1. cuprite red copper oxide, V_Cu: DFT-HSE06 M_tot (q = -1) 0 μB